Calculations on SnGeSi2O8 (Pm, no. 6) with r2SCAN+D3(BJ)-ATM yield a cell volume of 109.6 Å³ and a number of formula units Z of 1.
Calculations on Ca2TiNbO6 (P4/mmm, no. 123) with DFT (PBEsol) yield a conventional cell volume (Z = 1) of 120.4 Å³.
With SevenNet-0 (machine-learned potential), we obtain for C15 LaRu2 (Fd-3m) a unit-cell volume of 461.2 Å³ and a number of atoms in the cell of 24.
Calculations on CuIn2SeS3 (P1) with DFT (r2SCAN) yield a conventional cell volume (7 atoms) of 169.4 Å³.